DFT results

Formula  Functional  Conventional cell volume [Å³]  Number of formula units Z
C40 niobium disilicide  r2SCAN  131.0  3